compound  space group  system  functional  remark  surface formation energy [J m⁻²]
Y3ScO6  Ia-3  (111) surface, ending in 3 O over 3 O and 3 O  r2SCAN  -  1.05
Sr3Sc2O6  I4/mmm  (101) surface, ending in ScO over O  r2SCAN  -  0.85
Sr6Mg23In  Fm-3m  (100) surface  r2SCAN  -  0.63
(112̄3)-oriented Al3 Fe1 Ti2 surface  R3̄m  -  r2SCAN  -  1.82
Y2GaHf3N3  Cmcm  (131) surface  r2SCAN  -  1.77
Pd3Cu  P63/mmc  (10-10) surface, 9.3 Å film  rMS-RPBEl  doubtful: it includes the strain energy of another functional's geometry  1.43
(213)-oriented Ag2 Ge1 Hg1 Te4 surface  I4̄  -  r²SCAN+rVV10  may be polar  0.43
(100)-oriented Cu5 Ni2 Pt1 surface  I4/mmm  3.6 Å film  LDA  doubtful: it includes the strain energy of another functional's geometry  2.60
(100)-oriented potassium sulfate surface  Pnma  -  r2SCAN  -  0.36
(112̄0)-oriented barium borophosphate surface  P3₂21  -  r2SCAN  -  0.63
PbTi3O7  P21/m  (001) surface, ending in O over O and Ti  r2SCAN  -  0.91
(112̄0)-oriented rhombohedral lanthanum aluminate surface  -  terminated by 2 O over O  r2SCAN  -  1.59